Simulation summary

Formula, Space group, Case, Method, Remark, Result
Ga12PoS11, "P1, no. 1", -, HSE06+D3, -, formation energy per atom -0.7 eV per atom
Nb(110) on La2O3(0001) (A-type sesquioxide structure), -, -, r2SCAN+rVV10, -, film–substrate separation 1.45 Å
Cs2N3I, "P4/mbm, no. 127", -, SevenNet-l3i5 (machine-learned potential), -, minimum optical phonon frequency ω_min at the Γ point (imaginary modes negative) 33.61 cm-1
LaNiIrO6, P312, -, r2SCAN+U, -, total magnetic moment per atom 0.0 Bohr magnetons per atom
NiH4I2O10·6H2O, "P21/c, no. 14", -, r2SCAN+rVV10, -, mean atoms-in-molecules (AIM) charge on Ni 1.39 e; mean atoms-in-molecules (AIM) charge on H 0.64 e; mean atoms-in-molecules (AIM) charge on I 3.61 e; mean atoms-in-molecules (AIM) charge on O -1.18 e
LaIrGeN, P4/nmm, -, PET-OMat-S (machine-learned potential), -, bulk modulus 140 GPa
ordered YSb0.2As0.8, "Immm, no. 71", -, DFT-PBEsol, -, minimum optical phonon frequency ω_min at the Γ point (imaginary modes negative) 66.10 cm-1
K2HfI2Br4, "I4/mmm, no. 139", -, r2SCAN+rVV10, -, formation energy per atom -1.6 eV per atom
Sc12C5N, "C2/m, no. 12", -, DFT-r2SCAN, -, total magnetic moment per atom 0.0 Bohr magnetons per atom
Zr2S4Br3Cl, "P1, no. 1", -, HSE06+D3(BJ), -, minimum optical phonon frequency ω_min at the Γ point (imaginary modes negative) 72.41 cm-1
CaPdP2O7, "Imma, no. 74", "native Pd interstitial, in the growth regime where the defect forms most readily", r2SCAN with HSE06 band edges, further charges may be stable, defect formation energy at mid-gap 2.97 eV
Ca2RhNbO6, P21/c, -, DFT-r2SCAN, -, bulk/shear modulus ratio 2.11; speed of longitudinal sound waves 7.58 km/s; shear sound velocity 4.09 km/s; average speed of sound 4.56 km/s; Θ_D 598 K; amorphous limit of the lattice thermal conductivity 1.7 W m-1 K-1
Fe3Ge2O8, "P21/c, no. 14", absolute temperature 600 K, r2SCAN+U, -, phonon frequency at which cumulative κ_lat reaches 50% of the total 58 cm-1; phonon frequency at which cumulative κ_lat reaches 90% of the total 124 cm-1
Ca2MgNBi, P4/mmm, -, DFT-r2SCAN, -, bulk modulus 65 GPa
Na2TeO3, P21/c, -, DFT-r2SCAN, -, electric field gradient V_zz at Te -44.7 ×10²¹ V/m²; Te quadrupolar asymmetry parameter η_Q 0.04
ScTiAg8, "P4/m, no. 83", -, MACE-MPA-0 (machine-learned potential), -, minimum optical phonon frequency ω_min at the Γ point (imaginary modes negative) 81.20 cm-1